With PBE+U, we obtain for Mg2Ti3O8(100) (space group C2/m) (9.7 Å film) (remark: doubtful: it includes the strain energy of another functional's geometry) a surface energy of 0.87 J/m².